{"formula": "Cu2HgGeTe2Se2", "sg": "Fmm2, #42", "xc": "r2SCAN+rVV10", "number of electrons in occupied 4p states per Ge atom": 2.3, "number of electrons in occupied 5s states per Te atom": 1.8, "occupied Te 5s band center relative to the Fermi level [eV]": -11.80, "number of electrons in occupied 5p states per Te atom": 4.5, "occupied Te 5p band center relative to the Fermi level [eV]": -3.26, "number of electrons in occupied 4p states per Se atom": 4.7}
{"formula": "SiC(100) (F-43m)/FeAs2(101) (Pnnm) junction", "xc": "r2SCAN+rVV10", "shortest film–substrate distance [Å]": 2.11}
{"formula": "CoGe2", "sg": "Cmce", "case": "-0.75% biaxial strain in the (001) plane", "xc": "r2SCAN", "softest optical mode frequency at q = 0 (negative if unstable) [cm^-1]": 119.1}
{"formula": "Mo3NiRh4", "sg": "I4/mmm, #139", "xc": "r2SCAN", "enthalpy of formation [eV/atom]": -0.16}
{"formula": "La7Zn3N2", "sg": "Cmmm, #65", "xc": "r2SCAN", "ε_2^inter(3 eV)": 6.3, "ε_2^inter(5 eV)": 7.4}
{"formula": "junction between Ga0.375Al0.625As and In0.25Al0.75As0.375P0.625, pseudomorphic on GaAs(001)", "xc": "HSE06 + SOC", "barrier height for holes going from Ga0.375Al0.625As to In0.25Al0.75As0.375P0.625 [eV]": 0.309, "computed bandgap of Ga0.375Al0.625As [eV]": 1.955, "computed bandgap of In0.25Al0.75As0.375P0.625 [eV]": 1.984}
{"formula": "Hf4VRu5", "sg": "P4/mmm, #123", "xc": "r2SCAN", "enthalpy of formation [eV/atom]": -0.71}
{"formula": "YRh2GaGe", "sg": "I4mm, #107", "xc": "r2SCAN", "ε_2^inter(3 eV)": 8.6, "ε_2^inter(5 eV)": 8.2}
{"formula": "SrAu2AgGe", "sg": "Imm2, #44", "xc": "LDA", "remark": "doubtful: it includes the strain energy of another functional's geometry", "enthalpy of formation [eV/atom]": -0.38}
{"formula": "CdP4", "sg": "P21/c, #14", "xc": "rVV10", "enthalpy of formation [eV/atom]": -0.09}
{"formula": "Te2O3F3", "sg": "R-3, #148", "xc": "r2SCAN+rVV10", "energy above the hull (EAH) [meV atom⁻¹]": 75, "cohesive energy (E_coh) [eV/atom]": 3.61, "D_calc [g/cm3]": 5.01, "energy of formation including the spin-orbit interaction [eV/atom]": -1.562}
{"formula": "Nb5Si3(101) (I4/mcm) on Ta3N5(001) (Cmcm)", "xc": "r2SCAN+rVV10 with HSE06 band edges", "remark": "this method failed a lab check: a barrier's change between two metals on one substrate", "electron injection barrier [eV]": 0.28, "hole injection barrier [eV]": 1.96}
{"formula": "BaCoGa3", "sg": "Pm-3m, #221", "xc": "r2SCAN", "bulk elastic modulus [GPa]": 70}
{"formula": "Zr3PtPd2Al3", "sg": "P-62m, #189", "xc": "PBEsol", "softest optical mode frequency at q = 0 (negative if unstable) [cm^-1]": 107.3, "e-ph resistivity at 300 K (I ∥ ab) [micro-ohm cm]": 158.0, "300 K lattice-scattering resistivity along c [micro-ohm cm]": 56.13, "electron-phonon coupling constant λ": 1.147, "electron mean free path at 300 K [nm]": 2.571}
{"formula": "In(101) on Ni2Si(101) (Co2Si structure)", "xc": "r2SCAN+rVV10", "ideal work of separation (W_sep) [J/m^2]": 2.13, "effective work of adhesion min(W_sep, 2γ_metal) [J/m^2]": 1.03, "wetting angle [deg]": 0, "interfacial distance [Å]": 1.93}
{"formula": "Cs2MnCl4Br2", "sg": "I4/mmm, #139", "xc": "HSE06", "softest optical mode frequency at q = 0 (negative if unstable) [cm^-1]": 36.34}